Computed values

formula	symmetry	functional	remark	result
tetragonal CaO$_6$SrTi$_2$	I$\bar{4}$2m, no. 121	DFT-PBEsol	-	volume of the conventional unit cell (20 atoms) 227.3 Å³
Li2CrAs2	I-42d	DFT-PBE	-	cell volume V (20 atoms) 412.4 Å³; volume per atom 20.62 Å³
BaGaGeH	P3m1	PET-MAD-S 1.6 (machine-learned potential)	-	volume of the conventional unit cell (Z = 1) 85.05 Å³
tetragonal BaCu$_2$S$_2$	I4/mmm, no. 139	PET-OMat-S+D3(BJ) (machine-learned potential)	-	unit cell volume (10 atoms) 184.5 Å³
hexagonal Ir$_3$Mn	P6$_3$/mmc, no. 194	DFT-r2SCAN	not the ground state	cell volume 111.3 Å³; number of atoms in the cell 8
monoclinic BiGd$_3$O$_3$	C2/m, no. 12	DFT-r2SCAN	-	unit-cell volume 549.6 Å³; number of formula units Z 4; volume per atom 19.63 Å³
SnHg2ZnS4	I-42m	mBEEF	-	cell volume (Z = 2) 416.9 Å³
rhombohedral CoFeNi$_5$	R3m, no. 160	EAM (force field)	-	unit cell volume (hexagonal axes) 231.5 Å³; number of formula units Z 3
Y2Ni3	Cmce	r2SCAN+rVV10	-	unit cell volume 341.9 Å³; number of formula units Z 4; volume per atom 17.10 Å³
monoclinic GeS$_7$TaW	Pm, no. 6	r2SCAN+rVV10	-	volume of the conventional unit cell 848.4 Å³; number of formula units Z 4
cubic NiP$_4$Si$_3$	P$\bar{4}$3m, no. 215	r2SCAN+rVV10	-	cell volume (Z = 1) 137.8 Å³; volume per atom 17.22 Å³
hexagonal NTi	P$\bar{6}$m2, no. 187	MS2	-	cell volume V 19.55 Å³; number of atoms in the cell 2
trigonal C$_2$Mo$_2$NbTa	P3m1, no. 156	PET-OMat-S (machine-learned potential)	-	cell volume 79.99 Å³; number of formula units Z 1
triclinic C$_{16}$H$_{13}$NO$_3$S	P$\bar{1}$, no. 2	r2SCAN+rVV10	-	unit-cell volume 656.2 Å³; number of formula units Z 2
orthorhombic Fe$_4$O$_5$	Cmcm, no. 63	DFT-PBEsol	-	unit cell volume 339.8 Å³; number of atoms in the cell 36
Ti4Mo4C3N	I4mm	DFT-r2SCAN	-	unit cell volume 295.0 Å³; number of formula units Z 2; volume per atom 12.29 Å³
Hf5Sn2	C2/m	DFT-r2SCAN	-	unit-cell volume 305.2 Å³; number of atoms in the cell 14
L12 LaPb$_3$	Pm$\bar{3}$m, no. 221	PET-OMat-S (machine-learned potential)	-	cell volume V 123.7 Å³; number of formula units Z 1
MnFe2Pt3Ni6	Pmm2	DFT-PBEsol	-	volume of the conventional unit cell 143.9 Å³; number of formula units Z 1; volume per atom 11.99 Å³
Cu2PbSTeSe	P21	DFT-r2SCAN	-	cell volume V 301.8 Å³; number of atoms in the cell 12
orthorhombic Li$_5$N$_4$Re	Pmmn, no. 59	DFT-r2SCAN	-	conventional cell volume 214.8 Å³; number of atoms in the cell 20
cubic BaLi$_4$Na	F$\bar{4}$3m, no. 216	DFT-r2SCAN	-	volume of the conventional unit cell (Z = 4) 755.0 Å³
monoclinic BiNa$_2$S$_2$ScSe$_2$	P2/m, no. 10	DFT-r2SCAN	-	unit cell volume 188.2 Å³; number of formula units Z 1; volume per atom 23.52 Å³
cubic Br$_2$Ca	Fm$\bar{3}$m, no. 225	PET-OMAD-S (machine-learned potential)	-	unit cell volume (12 atoms) 349.2 Å³; volume per atom 29.10 Å³